First-principles data

Cu2InBSe4 [I-42m] by r²SCAN -> mean linear thermal expansion at 300 K in the full quasi-harmonic approximation by r2SCAN 10.2 10⁻⁶/K, share of the positive part of the expansion at 300 K that modes with a negative Grüneisen parameter cancel, by r2SCAN 6 %, lowest thermal expansion in any direction at 300 K by r2SCAN 8.5 10⁻⁶/K, highest thermal expansion in any direction at 300 K by r2SCAN 12.2 10⁻⁶/K, thermal expansion along the least expanding axis at 300 K by r2SCAN 8.5 10⁻⁶/K
NiCd [No. 227] by r²SCAN -> mean linear thermal expansion at 300 K in the full quasi-harmonic approximation by r2SCAN 17.6 10⁻⁶/K, share of the positive part of the expansion at 300 K that modes with a negative Grüneisen parameter cancel, by r2SCAN 0.00 %